Calculated properties

compound & space group & method & width of hyperbolic range [eV] & mean interband ε2 from 800 to 2500 nm \\
\hline
rhombohedral Bi & R-3m & r2SCAN+rVV10 & 0.00 & 69 \\